{"formula": "NaScS2", "sg": "R3m", "xc": "PET-OMat-S (machine-learned potential)", "single-crystal elastic constant C44 [GPa]": 13.68, "VRH Poisson's ratio": 0.290, "longitudinal sound speed in the polycrystalline material [km/s]": 5.665, "S-wave velocity of the polycrystalline material [km/s]": 3.083, "Debye temperature (elastic) [K]": 372.6}
{"formula": "Rb2AuBr", "sg": "R-3m", "xc": "SevenNet-l3i5 (machine-learned potential)", "single-crystal elastic constant C44 [GPa]": 6.08, "VRH Poisson's ratio": 0.368, "longitudinal sound speed in the polycrystalline material [km/s]": 1.864, "S-wave velocity of the polycrystalline material [km/s]": 0.851, "Debye temperature (elastic) [K]": 80.58}